Computed values

* SnSi5Ge6 (C222): DFT-r2SCAN unit cell volume (Z = 2) 537.0 Å³, volume per atom 22.37 Å³
* α-cristobalite SiO2: revTPSS cell volume V (12 atoms) 184.9 Å³